lanthanum orthovanadate (LaVO4) [P2_1/c, monoclinic], Si_V / r²SCAN with HSE06 band edges (remark: further charges may be stable) / 0–0 transition energy for electron capture starting from charge state 0: 3.69 eV / Franck-Condon shift d_FC for capture of an electron by a center of charge 0: 1.13 eV / avg. phonon energy (e⁻ capture at q = 0): 60 meV / lower bound to the Huang-Rhys S factor for electron capture at a centre in charge state 0: 18.9 / configuration-coordinate crossing-point barrier for electron capture by the 0 charge state: 1.46 eV / luminescence band maximum for radiative capture of an electron by the defect with charge 0: 2.56 eV
MgTe [F-43m], F on Te's site / r²SCAN+rVV10 with HSE06 band edges / zero-phonon line for hole capture in charge state 0: 2.33 eV / Franck–Condon shift for hole capture at charge 0: 1.04 eV / average phonon energy ⟨ħω⟩ for hole trapping at a defect of charge 0: 21 meV / lower bound on the HR factor for hole capture at charge 0: 49.3 / classical activation barrier to radiationless hole capture at a centre of charge 0: 0.40 eV / PL peak position for radiative hole capture by the 0 charge state: 1.29 eV
Mg2ZnO3 [Cmc21], Li on Mg's site / r²SCAN with HSE06 band edges (remark: further charges may be stable) / 0–0 transition energy for electron capture starting from charge state 0: 2.78 eV / Franck-Condon shift d_FC for capture of an electron by a center of charge 0: 0.90 eV / avg. phonon energy (e⁻ capture at q = 0): 55 meV / lower bound to the Huang-Rhys S factor for electron capture at a centre in charge state 0: 16.2 / configuration-coordinate crossing-point barrier for electron capture by the 0 charge state: 0.98 eV / luminescence band maximum for radiative capture of an electron by the defect with charge 0: 1.88 eV
rutile tin(IV) oxide [P4_2/mnm, tetragonal], Ga_Sn / r²SCAN with HSE06 band edges (remark: further charges may be stable) / 0–0 transition energy for electron capture starting from charge state 0: 1.89 eV / Franck-Condon shift d_FC for capture of an electron by a center of charge 0: 0.98 eV / avg. phonon energy (e⁻ capture at q = 0): 55 meV / lower bound to the Huang-Rhys S factor for electron capture at a centre in charge state 0: 17.9 / configuration-coordinate crossing-point barrier for electron capture by the 0 charge state: 0.21 eV / luminescence band maximum for radiative capture of an electron by the defect with charge 0: 0.91 eV
BeGeP2 [I-42d], O on P's site / r²SCAN with HSE06 band edges / zero-phonon line for hole capture in charge state -1: 1.05 eV / Franck–Condon shift for hole capture at charge -1: 0.35 eV / average phonon energy ⟨ħω⟩ for hole trapping at a defect of charge -1: 36 meV / lower bound on the HR factor for hole capture at charge -1: 9.8 / classical activation barrier to radiationless hole capture at a centre of charge -1: 0.35 eV / PL peak position for radiative hole capture by the -1 charge state: 0.70 eV
Ag2GeS3 [Cmc2_1, orthorhombic], Sb_Ge / r²SCAN with HSE06 band edges / zero-phonon line for hole capture in charge state -1: 1.00 eV
chalcopyrite zinc silicon diphosphide, Cr_Zn / r²SCAN with HSE06 band edges / 0–0 transition energy for electron capture starting from charge state +1: 1.36 eV / Franck-Condon shift d_FC for capture of an electron by a center of charge +1: 0.14 eV / avg. phonon energy (e⁻ capture at q = +1): 41 meV / lower bound to the Huang-Rhys S factor for electron capture at a centre in charge state +1: 3.5 / configuration-coordinate crossing-point barrier for electron capture by the +1 charge state: 2.54 eV / luminescence band maximum for radiative capture of an electron by the defect with charge +1: 1.21 eV
barium magnesium carbonate (BaMg(CO3)2) [R-3c, rhombohedral], Li_Mg / r²SCAN with HSE06 band edges (remark: further charges may be stable) / 0–0 transition energy for electron capture starting from charge state 0: 4.96 eV / Franck-Condon shift d_FC for capture of an electron by a center of charge 0: 1.41 eV / avg. phonon energy (e⁻ capture at q = 0): 76 meV / configuration-coordinate crossing-point barrier for electron capture by the 0 charge state: 2.24 eV / luminescence band maximum for radiative capture of an electron by the defect with charge 0: 3.55 eV / 300 K emission peak width (FWHM) for capture of a CBM electron by the 0 charge state: 0.81 eV
Tb3WO6(BO3) [P6_3, hexagonal], H_i / r²SCAN with HSE06 band edges / zero-phonon line for hole capture in charge state 0: 3.64 eV / Franck–Condon shift for hole capture at charge 0: 0.92 eV / average phonon energy ⟨ħω⟩ for hole trapping at a defect of charge 0: 84 meV / lower bound on the HR factor for hole capture at charge 0: 11.0 / classical activation barrier to radiationless hole capture at a centre of charge 0: 2.00 eV / PL peak position for radiative hole capture by the 0 charge state: 2.72 eV
2H-molybdenum(IV) sulfide [P6_3/mmc, hexagonal], Cu_i / hybrid DFT (HSE06) / zero-phonon line for hole capture in charge state 0: 1.29 eV / Franck–Condon shift for hole capture at charge 0: 0.04 eV / PL peak position for radiative hole capture by the 0 charge state: 1.25 eV / photoluminescence linewidth at 300 K for recombination of a valence-band hole with the defect in charge state 0: 0.11 eV
Mg2TeSe [Cm, monoclinic], V_Te, position 2a, x/a = 0.67, y/b = 0, z/c = 0.53 / r²SCAN+rVV10 with HSE06 band edges (remark: further charges may be stable) / zero-phonon line for hole capture in charge state +1: 1.54 eV / Franck–Condon shift for hole capture at charge +1: 1.14 eV / average phonon energy ⟨ħω⟩ for hole trapping at a defect of charge +1: 20 meV / lower bound on the HR factor for hole capture at charge +1: 57.0 / classical activation barrier to radiationless hole capture at a centre of charge +1: 0.03 eV
perovskite potassium trifluoromagnesate [Pm-3m, cubic], S_F / r²SCAN with HSE06 band edges (remark: further charges may be stable) / zero-phonon line for hole capture in charge state -1: 5.33 eV / Franck–Condon shift for hole capture at charge -1: 1.22 eV / average phonon energy ⟨ħω⟩ for hole trapping at a defect of charge -1: 55 meV / lower bound on the HR factor for hole capture at charge -1: 22.3 / classical activation barrier to radiationless hole capture at a centre of charge -1: 3.46 eV / PL peak position for radiative hole capture by the -1 charge state: 4.11 eV
CdGa4As4Se [R3m, rhombohedral], V_Se / r²SCAN with HSE06 band edges / zero-phonon line for hole capture in charge state -1: 0.95 eV / Franck–Condon shift for hole capture at charge -1: 0.18 eV / average phonon energy ⟨ħω⟩ for hole trapping at a defect of charge -1: 17 meV / lower bound on the HR factor for hole capture at charge -1: 10.6 / classical activation barrier to radiationless hole capture at a centre of charge -1: 0.86 eV / PL peak position for radiative hole capture by the -1 charge state: 0.78 eV
Sr2BiScO6 [P2_1/c, monoclinic], Sc_Bi / r²SCAN with HSE06 band edges / 0–0 transition energy for electron capture starting from charge state -1: 2.38 eV / Franck-Condon shift d_FC for capture of an electron by a center of charge -1: 0.92 eV / avg. phonon energy (e⁻ capture at q = -1): 55 meV / lower bound to the Huang-Rhys S factor for electron capture at a centre in charge state -1: 16.7 / configuration-coordinate crossing-point barrier for electron capture by the -1 charge state: 0.58 eV / luminescence band maximum for radiative capture of an electron by the defect with charge -1: 1.46 eV
scheelite-type BaWO4 [I41/a], F on O's site / r²SCAN with HSE06 band edges / zero-phonon line for hole capture in charge state 0: 4.26 eV / Franck–Condon shift for hole capture at charge 0: 1.53 eV / average phonon energy ⟨ħω⟩ for hole trapping at a defect of charge 0: 53 meV / lower bound on the HR factor for hole capture at charge 0: 28.7 / classical activation barrier to radiationless hole capture at a centre of charge 0: 1.21 eV / PL peak position for radiative hole capture by the 0 charge state: 2.73 eV
huanzalaite (magnesium wolframate), Fe_Mg / r²SCAN with HSE06 band edges (remark: further charges may be stable) / zero-phonon line for hole capture in charge state 0: 3.06 eV / Franck–Condon shift for hole capture at charge 0: 0.64 eV / average phonon energy ⟨ħω⟩ for hole trapping at a defect of charge 0: 84 meV / lower bound on the HR factor for hole capture at charge 0: 7.6 / PL peak position for radiative hole capture by the 0 charge state: 2.42 eV
bixbyite yttrium(III) oxide, Li_Y, position 8a, x/a = 0, y/b = 0, z/c = 0 / r²SCAN with HSE06 band edges / 0–0 transition energy for electron capture starting from charge state -1: 4.04 eV / Franck-Condon shift d_FC for capture of an electron by a center of charge -1: 1.18 eV / avg. phonon energy (e⁻ capture at q = -1): 50 meV / lower bound to the Huang-Rhys S factor for electron capture at a centre in charge state -1: 23.7 / configuration-coordinate crossing-point barrier for electron capture by the -1 charge state: 1.73 eV / luminescence band maximum for radiative capture of an electron by the defect with charge -1: 2.86 eV
ScGa7N8 [Cm, monoclinic], C_N, position 2a, x/a = 0.69, y/b = 0, z/c = 0.0 / r²SCAN with HSE06 band edges (remark: further charges may be stable) / 0–0 transition energy for electron capture starting from charge state 0: 2.26 eV / Franck-Condon shift d_FC for capture of an electron by a center of charge 0: 0.33 eV / avg. phonon energy (e⁻ capture at q = 0): 62 meV / luminescence band maximum for radiative capture of an electron by the defect with charge 0: 1.93 eV
Mg3HgSe4 [Pmn2_1, orthorhombic], Se_Hg / r²SCAN+rVV10 with HSE06 band edges / zero-phonon line for hole capture in charge state -2: 1.79 eV / Franck–Condon shift for hole capture at charge -2: 0.59 eV / PL peak position for radiative hole capture by the -2 charge state: 1.20 eV / photoluminescence linewidth at 300 K for recombination of a valence-band hole with the defect in charge state -2: 0.42 eV
Y3IrO6 [R-3, rhombohedral], N_O, 18f site at (0.03, 0.2, 0.89) / r²SCAN with HSE06 band edges (remark: further charges may be stable) / 0–0 transition energy for electron capture starting from charge state 0: 2.91 eV / Franck-Condon shift d_FC for capture of an electron by a center of charge 0: 0.71 eV / avg. phonon energy (e⁻ capture at q = 0): 72 meV / lower bound to the Huang-Rhys S factor for electron capture at a centre in charge state 0: 9.9 / configuration-coordinate crossing-point barrier for electron capture by the 0 charge state: 1.70 eV / luminescence band maximum for radiative capture of an electron by the defect with charge 0: 2.20 eV
wolframite-type GaTaO4 [P2/c], Mg on Ga's site / DD-RSH-CAM / 0–0 transition energy for electron capture starting from charge state 0: 4.64 eV / Franck-Condon shift d_FC for capture of an electron by a center of charge 0: 1.67 eV / avg. phonon energy (e⁻ capture at q = 0): 56 meV / lower bound to the Huang-Rhys S factor for electron capture at a centre in charge state 0: 29.9 / configuration-coordinate crossing-point barrier for electron capture by the 0 charge state: 1.32 eV / luminescence band maximum for radiative capture of an electron by the defect with charge 0: 2.97 eV